Calculated properties

Formula & Symmetry & Method & E$_{form}$ [eV/atom] \\
\hline
ordered Ta$_{0.5}$Nb$_{0.5}$Ru & P4/mmm & DFT (r2SCAN) & -0.33 \\